Simulation summary

Compound  Symmetry  Case  Method  Remark  Result  experiment
CsK2B4PO10  P-1  -  r2SCAN  -  mean Bader basin volume (Cs) 35.5 Å³; mean Bader basin volume (K) 20.1 Å³; mean Bader basin volume (B) 1.4 Å³; mean Bader basin volume (P) 2.9 Å³; mean Bader basin volume (O) 16.3 Å³  -
rhombohedral Al7As6Sb  R3m  neutral H(i) center, 42-atom supercell, elemental reference states  PBEsol  -  formation energy 1.2 eV  -
orthorhombic Mn2CoGe  Imm2  neutral Va(Mn) center, 2b position, fractional coordinates (0, 0.5, 0.25), manganese-rich conditions  r2SCAN  -  unrelaxed formation energy 0.95 eV; change of net moment 3.3 μB  -
Li2CdPb  Fm-3m  -  r2SCAN  -  states at Fermi level with spin-orbit coupling 0.24 per eV per atom  -
tetragonal La2Ni3InSn4  P-4m2  -  r2SCAN  -  states at Fermi level with spin-orbit coupling 0.43 per eV per atom  -
trigonal Bi4GeTe7  P-3m1  -  r2SCAN+rVV10  -  energy above hull 11 meV/atom; cohesive energy 2.87 eV/atom; density 7.44 g/cm³; formation energy with spin-orbit coupling -0.160 eV/atom  density = 7.638 g/cm³ (trigonal, from X-ray cell), formation enthalpy = -191 kJ/mol
cubic K4Zn3PdF12  Im-3m  -  r2SCAN  -  Curie Weiss temperature -4.3 K  -
tetragonal zinc cyanamide  I-42d  Al(Zn) center  r2SCAN with HSE06 band edges  further charges may be stable  transition level above valence band (+1/0) 3.54 eV; transition level below conduction band (+1/0) 1.36 eV; transition level above valence band (-1/-3) 4.85 eV; transition level below conduction band (-1/-3) 0.05 eV  -